Calculated properties

According to a learned potential, quasi-harmonic to first order, at constant pressure, without any electrons' part, on a structure that the potential relaxed and DFT didn't, Mg₂TiRh₃ (space group Cmmm) has a heat capacity at constant pressure at 300 K by a learned potential of 138.6 J/(mol K).
At the r2SCAN level, Au₂RhIn (space group P4/mmm) shows an energy above the ground-state hull of 17 meV/atom, a cohesive energy of 3.91 eV per atom, a density of states at the Fermi level of 0.23 per eV per atom, an unrenormalized Sommerfeld coefficient γ0 of 2.12 mJ/(mol K²), a theoretical density of 14.92 g/cm3 and a spin-orbit-corrected formation energy per atom of -0.252 eV per atom.
According to r2SCAN, harmonic, at constant volume, Y₃GaO₆ (space group Cmc2₁) has a r2SCAN harmonic phonon heat capacity at 298 K of 196 J/(mol K).
According to r2SCAN, CaLaAgZn (space group F4̄3m) has an energy above the ground-state hull of 11 meV/atom, a cohesive energy of 2.89 eV per atom, a density of states at the Fermi level of 0.64 per eV per atom, an unrenormalized Sommerfeld coefficient γ0 of 6.08 mJ/(mol K²) and a theoretical density of 5.64 g/cm3.
At the PET-OMAD-S (machine-learned potential) level, InB₃N₄ (space group P4̄3m) shows a softest optical mode frequency at q = 0 (negative if unstable) of 279.7 1/cm, an average linear thermal expansion coefficient at 300 K of 4.804 10⁻⁶/K, a Grüneisen parameter at 300 K of 1.362, an isobaric heat capacity at 300 K of 110.88 J/(mol K) and an absolute entropy at 298.15 K of 77.128 J/(mol K).
According to r2SCAN+U, NiIr2F9 (space group P321) has a vibrational contribution to the entropy at 50 K of 25 J/(mol K), a vibrational contribution to the entropy at 100 K of 84 J/(mol K), a vibrational contribution to the entropy at 200 K of 198 J/(mol K), a vibrational contribution to the entropy at 298 K of 289 J/(mol K), a vibrational contribution to the entropy at 600 K of 476 J/(mol K) and a vibrational contribution to the entropy at 1000 K of 624 J/(mol K).
At the r2SCAN level, Ti₃Fe₅B₂ (space group P4/mbm) shows an energy above the ground-state hull of 169 meV/atom, a cohesive energy of 5.27 eV per atom, a density of states at the Fermi level of 0.49 per eV per atom, an unrenormalized Sommerfeld coefficient γ0 of 11.7 mJ/(mol K²) and a theoretical density of 6.78 g/cm3.
At the PBEsol+DMFT level, WVTe₄ (space group Cmm2) shows a γel of 12.336 mJ/(mol K²).